Computed values

RbBe2CrF8 (R-3) by r2SCAN+U => energy above the ground-state hull 6 meV atom⁻¹, crystallographic density Dx 3.17 g/cc
RbFeU2S4 (Cmcm) by r2SCAN => energy above the ground-state hull 72 meV atom⁻¹, cohesive energy per atom 5.06 eV per atom, crystallographic density Dx 6.43 g/cc, formation enthalpy with spin-orbit coupling -1.520 eV per atom
Sr2Ac2S5 (Cmce) by r2SCAN+rVV10 => energy above the ground-state hull 49 meV atom⁻¹, cohesive energy per atom 5.49 eV per atom, crystallographic density Dx 5.46 g/cc, formation enthalpy with spin-orbit coupling -2.494 eV per atom
Sc3VO7 (C222_1) by r2SCAN => energy above the ground-state hull 70 meV atom⁻¹, cohesive energy per atom 6.73 eV per atom, crystallographic density Dx 4.12 g/cc
RbNaPbO3 (C2/c) by r2SCAN => energy above the ground-state hull 31 meV atom⁻¹, cohesive energy per atom 3.58 eV per atom, crystallographic density Dx 5.83 g/cc, formation enthalpy with spin-orbit coupling -1.356 eV per atom
Tb6IrI10 (P-1) by r2SCAN+rVV10 (remark: 4f levels left out) => energy above the ground-state hull 0.0 meV atom⁻¹, crystallographic density Dx 6.41 g/cc, formation enthalpy with spin-orbit coupling -1.478 eV per atom
KPuO2 (P63/mmc) by r2SCAN => energy above the ground-state hull 5 meV atom⁻¹, cohesive energy per atom 5.16 eV per atom, crystallographic density Dx 7.52 g/cc, formation enthalpy with spin-orbit coupling -2.699 eV per atom
Cs3In(SO4)3 (R3c) by r2SCAN => energy above the ground-state hull 0.0 meV atom⁻¹, cohesive energy per atom 4.37 eV per atom, crystallographic density Dx 3.84 g/cc
Li2PbF6 (P-31m) by r2SCAN => energy above the ground-state hull 0.0 meV atom⁻¹, cohesive energy per atom 3.89 eV per atom, crystallographic density Dx 5.51 g/cc, formation enthalpy with spin-orbit coupling -2.603 eV per atom
Ba2ZnF6 (I4/mmm) by r2SCAN => energy above the ground-state hull 4 meV atom⁻¹, cohesive energy per atom 4.87 eV per atom, crystallographic density Dx 5.56 g/cc
Ba2PrPaS6 (P2_1/c) by r2SCAN+rVV10 (remark: 4f levels left out) => energy above the ground-state hull 0.0 meV atom⁻¹, crystallographic density Dx 4.85 g/cc
PaPdGeH (P3m1) by r2SCAN => energy above the ground-state hull 0.0 meV atom⁻¹, cohesive energy per atom 4.80 eV per atom, crystallographic density Dx 10.93 g/cc, formation enthalpy with spin-orbit coupling -0.638 eV per atom
Sr(OH)At (Pnma) by r2SCAN => energy above the ground-state hull 0.0 meV atom⁻¹, crystallographic density Dx 5.51 g/cc, formation enthalpy with spin-orbit coupling -1.881 eV per atom
C16H12F5NO2 (P21) by r2SCAN+rVV10 => energy above the ground-state hull 332 meV atom⁻¹, cohesive energy per atom 5.03 eV per atom, crystallographic density Dx 1.65 g/cc
K3AmF8 (I4/mmm) by r2SCAN => energy above the ground-state hull 0.0 meV atom⁻¹, cohesive energy per atom 4.13 eV per atom, crystallographic density Dx 4.20 g/cc, formation enthalpy with spin-orbit coupling -3.192 eV per atom
TlIn2GaF6 (R-3) by r2SCAN => energy above the ground-state hull 42 meV atom⁻¹, cohesive energy per atom 3.79 eV per atom, crystallographic density Dx 5.76 g/cc, formation enthalpy with spin-orbit coupling -2.267 eV per atom
Sr2TeO5 (Cmcm) by r2SCAN => energy above the ground-state hull 120 meV atom⁻¹, cohesive energy per atom 4.72 eV per atom, crystallographic density Dx 4.68 g/cc, formation enthalpy with spin-orbit coupling -2.206 eV per atom
CaLaCuTeSe2 (Cmcm) by r2SCAN+rVV10 => energy above the ground-state hull 93 meV atom⁻¹, cohesive energy per atom 4.71 eV per atom, crystallographic density Dx 5.35 g/cc, formation enthalpy with spin-orbit coupling -1.628 eV per atom
TaNbRu2Sb2 (Pm) by r2SCAN => energy above the ground-state hull 0.0 meV atom⁻¹, cohesive energy per atom 5.84 eV per atom, crystallographic density Dx 10.23 g/cc, formation enthalpy with spin-orbit coupling -0.495 eV per atom
K2PbCdO4 (P2/m) by r2SCAN => energy above the ground-state hull 0.0 meV atom⁻¹, cohesive energy per atom 3.50 eV per atom, crystallographic density Dx 6.22 g/cc, formation enthalpy with spin-orbit coupling -1.355 eV per atom
YCm3(PO4)4 (Cm) by r2SCAN => energy above the ground-state hull 11 meV atom⁻¹, cohesive energy per atom 6.28 eV per atom, crystallographic density Dx 6.59 g/cc, total magnetization 7 μB per formula unit, formation enthalpy with spin-orbit coupling -3.170 eV per atom
Mn2FeTaO6 (R3) by r2SCAN+U => energy above the ground-state hull 29 meV atom⁻¹, crystallographic density Dx 6.59 g/cc, formation enthalpy with spin-orbit coupling -2.369 eV per atom
Tl4Mg3Cl10 (I4/mmm) by r2SCAN+rVV10 => energy above the ground-state hull 14 meV atom⁻¹, cohesive energy per atom 3.41 eV per atom, crystallographic density Dx 4.80 g/cc, formation enthalpy with spin-orbit coupling -1.716 eV per atom
Na4Y3ScO8 (R-3m) by r2SCAN => energy above the ground-state hull 26 meV atom⁻¹, cohesive energy per atom 5.76 eV per atom, crystallographic density Dx 4.16 g/cc
ilmenite-type LiAsO3 by r2SCAN => energy above the ground-state hull 0.0 meV atom⁻¹, cohesive energy per atom 4.31 eV per atom, crystallographic density Dx 4.54 g/cc; vs experiment: LiAsO3 (C2/c): density = 3.66 g/cm³ (single crystal, pycnometry)
SrY2F8 (C2/m) by r2SCAN => energy above the ground-state hull 22 meV atom⁻¹, cohesive energy per atom 5.96 eV per atom, crystallographic density Dx 4.78 g/cc
HfNI (Pmmn) by r2SCAN+rVV10 => energy above the ground-state hull 0.0 meV atom⁻¹, cohesive energy per atom 5.99 eV per atom, crystallographic density Dx 7.45 g/cc, formation enthalpy with spin-orbit coupling -1.670 eV per atom
BaSrSi (Pnma) by r2SCAN => energy above the ground-state hull 62 meV atom⁻¹, cohesive energy per atom 3.25 eV per atom, crystallographic density Dx 3.85 g/cc
KPbCeBr6 (P-31c) by r2SCAN+U => energy above the ground-state hull 20 meV atom⁻¹, crystallographic density Dx 4.01 g/cc
KGaPo2 (I4/mcm) by r2SCAN+rVV10 => energy above the ground-state hull 0.0 meV atom⁻¹, cohesive energy per atom 2.85 eV per atom, crystallographic density Dx 6.48 g/cc, formation enthalpy with spin-orbit coupling -0.567 eV per atom
NaCuHf2Se5 (Cmcm) by r2SCAN => energy above the ground-state hull 0.0 meV atom⁻¹, cohesive energy per atom 4.71 eV per atom, crystallographic density Dx 6.53 g/cc, formation enthalpy with spin-orbit coupling -1.340 eV per atom
BiCrWO6 (P4_2nm) by r2SCAN+U => energy above the ground-state hull 111 meV atom⁻¹, crystallographic density Dx 8.08 g/cc